Calculated properties

crystal & symmetry & theory & result \\
\hline
NaMn$_{2}$SbSe & #107 & r2SCAN & electron DOS mass 1.97 m₀; minimum directional electron effective mass 0.99 m₀; electron effective mass in the heaviest direction 2.88 m₀; energy separation to the next conduction band at the CBM 0.27 eV; density of states effective mass of holes m$_{dh}$ 1.81 m₀; m$_{h}$* along the lightest direction 0.29 m₀ \\
RbCaI$_{3}$ & #62 & r2SCAN+rVV10 & electron DOS mass 1.00 m₀; minimum directional electron effective mass 0.39 m₀; electron effective mass in the heaviest direction 3.65 m₀; energy separation to the next conduction band at the CBM 0.09 eV; density of states effective mass of holes m$_{dh}$ 1.39 m₀; m$_{h}$* along the lightest direction 0.83 m₀ \\
β-silver mercury iodide & - & r2SCAN+D4 & electron DOS mass 0.28 m₀; smallest vertical gap to the next band up among states near the conduction band edge 2.15 eV; minimum directional electron effective mass 0.29 m₀; electron effective mass in the heaviest direction 0.31 m₀; energy separation to the next conduction band at the CBM 2.27 eV; density of states effective mass of holes m$_{dh}$ 1.91 m₀ \\
MoSBr & F-43m & r2SCAN+rVV10 & electron DOS mass 1.581 m₀; minimum directional electron effective mass 0.78 m₀; electron effective mass in the heaviest direction 0.777 m₀; energy separation to the next conduction band at the CBM 0.86 eV; density of states effective mass of holes m$_{dh}$ 30.864 m₀; m$_{h}$* along the lightest direction 12.809 m₀ \\
lead metavanadate & #160 & r2SCAN & electron DOS mass 4.94 m₀; minimum directional electron effective mass 1.46 m₀; electron effective mass in the heaviest direction 1.80 m₀; energy separation to the next conduction band at the CBM 0.21 eV; density of states effective mass of holes m$_{dh}$ 6.52 m₀; m$_{h}$* along the lightest direction 0.94 m₀ \\
Si$_{2}$IBr & #156 & r2SCAN+D4 & electron DOS mass 0.32 m₀; smallest vertical gap to the next band up among states near the conduction band edge 1.03 eV; minimum directional electron effective mass 0.26 m₀; electron effective mass in the heaviest direction 0.57 m₀; energy separation to the next conduction band at the CBM 1.04 eV; density of states effective mass of holes m$_{dh}$ 1.84 m₀ \\
Tl$_{3}$BS$_{3}$ & #11 & r2SCAN+rVV10 & electron DOS mass 0.63 m₀; minimum directional electron effective mass 0.21 m₀; electron effective mass in the heaviest direction 1.04 m₀; energy separation to the next conduction band at the CBM 0.87 eV; density of states effective mass of holes m$_{dh}$ 1.10 m₀; m$_{h}$* along the lightest direction 0.41 m₀ \\
SrAl2P2 & P63/mmc & r2SCAN+rVV10 & electron DOS mass 1.59 m₀; minimum directional electron effective mass 0.26 m₀; electron effective mass in the heaviest direction 4.35 m₀; energy separation to the next conduction band at the CBM 0.05 eV; density of states effective mass of holes m$_{dh}$ 0.32 m₀; m$_{h}$* along the lightest direction 0.11 m₀ \\
TlInCl$_{2}$ & #59 & r2SCAN+rVV10 & electron DOS mass 0.66 m₀; minimum directional electron effective mass 0.32 m₀; electron effective mass in the heaviest direction 0.43 m₀; energy separation to the next conduction band at the CBM 0.50 eV; density of states effective mass of holes m$_{dh}$ 0.93 m₀; m$_{h}$* along the lightest direction 0.26 m₀ \\
Sr$_{2}$FeO$_{3}$ & #71 & r2SCAN & electron DOS mass 2.118 m₀; minimum directional electron effective mass 0.267 m₀; electron effective mass in the heaviest direction 6.847 m₀; energy separation to the next conduction band at the CBM 0.53 eV; density of states effective mass of holes m$_{dh}$ 5.151 m₀; m$_{h}$* along the lightest direction 0.603 m₀ \\
AcCrO3 & Pm-3m & r2SCAN+rVV10 & electron DOS mass 3.85 m₀; minimum directional electron effective mass 0.82 m₀; electron effective mass in the heaviest direction 0.82 m₀; energy separation to the next conduction band at the CBM 0.00 eV; density of states effective mass of holes m$_{dh}$ 15.48 m₀; m$_{h}$* along the lightest direction 3.50 m₀ \\
Rb2TlSbI6 & I4/m & r2SCAN+rVV10 & electron DOS mass 0.50 m₀; minimum directional electron effective mass 0.07 m₀; electron effective mass in the heaviest direction 1.48 m₀; energy separation to the next conduction band at the CBM 0.39 eV; density of states effective mass of holes m$_{dh}$ 0.17 m₀; m$_{h}$* along the lightest direction 0.13 m₀ \\